L12 Pt₃Fe (Pm3̄m, #221) was studied in WC (remark: not the ground state), where its magnetic moment equals 4.27 μB/formula unit. Within WC, CoAl (P2₁3, #198) is found to have a magnetic moment of 0.00 μB per formula unit. BaPdAs (P6₃/mmc, #194) was studied in DFT (r2SCAN), where its net moment equals 0.00 μB/formula unit. KLuHgTe₃ (R3m, #160) was studied in DFT (r2SCAN), where its magnetic moment equals 0.00 μB per formula unit. Cu₂Bi₂Cr₂O₉ (P2₁/c, #14) was studied in DFT (r2SCAN), where its net moment equals 0.00 μB per formula unit. BaY₂SnOS (P4/nmm, #129) was studied in r²SCAN+rVV10, where its magnetic moment equals 0.00 μB per formula unit. Within DFT (r2SCAN), Mo₂VSe₂Te₄ (P3m1, #156) is found to have a total spin moment of 1.04 μB per formula unit. CdCr₃O₇ (R3̄, #148) was studied in DFT (r2SCAN) (remark: another spin order may be lower), where its total magnetic moment per formula unit equals 6.00 μB. LiNbO3-type LiReO₃ was studied in DFT (r2SCAN), where its total spin moment equals 0.00 μB per formula unit. Chevrel-type CdMo₆Se₈ was studied in DFT (r2SCAN), where its net moment per formula unit equals 0.00 μB. Within r²SCAN+rVV10, Hf₂SiN₄ (Pca2₁, #29) is found to have a net moment of 0.00 μB per formula unit. Within hybrid DFT (HSE06), HfCrAl₆ (P4/mmm, #123) (remark: other calculations of this phase find no net moment) is found to have a net moment of 2.57 μB/formula unit. Within DFT (r2SCAN), RaReO₃ (Pm3̄m, #221) is found to have a total spin moment of 0.00 μB/formula unit. Sb₁₂SiO₂₀ (I23, #197) was studied in r²SCANh, where its magnetic moment equals 0.00 μB per formula unit. Zr₆ZnTe₂ (P6̄2m, #189) was studied in DFT (r2SCAN), where its net magnetic moment equals 0.00 μB per formula unit. Within r²SCAN+U, Li₂FeBO₄ (I2₁2₁2₁, #24) is found to have a net moment of 0.00 μB per formula unit.